Computed values

Q: What does PBEsol+DMFT give for ScTi2N3 (space group Immm, no. 71)?
A: The electronic specific-heat coefficient γ is 5.922 mJ/(mol K²).